DFT results

r²SCAN gives PrNiIn4 (space group Cmcm) a CIELAB lightness L* of 82, a redness (a*) of -1, a CIELAB b* of 0.00 and a chroma in the CIE L*a*b* colour space of 1.
r²SCAN gives La2MnCuAs2O2 (space group P-4m2) an average phonon frequency of the La atoms of 129 cm⁻¹, an average phonon frequency of the Mn atoms of 179 cm⁻¹, an average phonon frequency of the Cu atoms of 119 cm⁻¹, an average phonon frequency of the As atoms of 145 cm⁻¹ and an average phonon frequency of the O atoms of 362 cm⁻¹.
r²SCAN predicts that KZn4P3 (space group R-3m) has an effective mass of electrons in the (001) plane of 0.25 m₀ and an effective mass of electrons along the crystallographic c axis of 2.4 m₀.
GGA-PBEsol gives AgAlSiTe4 (space group I-4) an incompressibility of 34 GPa.
r²SCAN predicts that ScMoNi6 (space group Pmm2) has an average Bader volume of Sc of 9.3 Å³, an average Bader volume of Mo of 13.4 Å³ and an average Bader volume of Ni of 12.2 Å³.
r²SCAN predicts that Cu8Zn2Al (space group C2/m) has an interband ε2 at 3 eV of 11 and an interband ε2 at 5 eV of 6.0.
HSE06 + spin-orbit coupling predicts that n-type carriers in AuAlTe2 (space group Pccm) has a 900 K Seebeck coefficient when doped to 1e+18 carriers per cubic centimeter of -505 uV/K, a 900 K Seebeck coefficient when doped to 1e+19 carriers per cubic centimeter of -310 uV/K and a 900 K Seebeck coefficient when doped to 1e+20 carriers per cubic centimeter of -141 uV/K.
r²SCAN gives Ni2PdCu (space group P4/mmm) a net magnetization of 0.39 T and a spin polarization ratio at the Fermi level of -60 %.
HSE06 with spin-orbit coupling gives BiIn3Te2 (space group I4/mmm) a HSE06 energy gap without minus with spin-orbit interaction of 0.00 eV and a band gap calculated using HSE06 without spin–orbit coupling of 0.00 eV.
r²SCAN+rVV10 gives Hg2GeO4 (space group Fddd) a specific isochoric heat capacity cv at T = 298 K of 0.258 J/g·K.
r²SCAN+rVV10 predicts that BaCe2CuSe5 (space group I4/mcm) has a Vzz(Ba) of -2.31 ×10²¹ V/m², a (Vxx − Vyy)/Vzz at the Ba site of 0.01, an abs(CQ) for Ba of 13.2 MHz, a highest pure quadrupole resonance frequency of barium of 6.59 MHz, a Vzz(Cu) of -1.30 ×10²¹ V/m² and a (Vxx − Vyy)/Vzz at the Cu site of 0.08.
r²SCAN+rVV10 predicts that La4CN (space group P2/m) has a net magnetization of 0.032 T and a spin polarization ratio at the Fermi level of -15 %.
GGA-PBEsol gives ordered SrTe0.25Se0.75 (space group R-3m) a lowest zone-center optical phonon frequency (negative if imaginary) of 57.20 cm⁻¹, a ⟨ε∞⟩ of 5.659, a long-wavelength index of refraction (isotropic average) of 2.379 and a birefringence Δn (ne − no) of -0.011.
r²SCAN with HSE06 band edges gives Mg_Al in β-AlF3 (site 4a at 0 0 0) (remark: further charges may be stable) an ε(0/-) − Ev of 3.28 eV and an Ec − ε(0/-) of 6.98 eV.
r²SCAN gives Ba2BiZnO6 (space group Fm-3m) an average QTAIM charge of Ba of 1.60 e, an average QTAIM charge of Bi of 2.53 e, an average QTAIM charge of Zn of 1.48 e and an average QTAIM charge of O of -1.20 e.
r²SCAN gives antiperovskite Mg3BiN a volumetric mass density of 5.79 g/cm³, an energy relative to competing phases of -12 meV per atom and an E_coh of 3.08 eV atom⁻¹.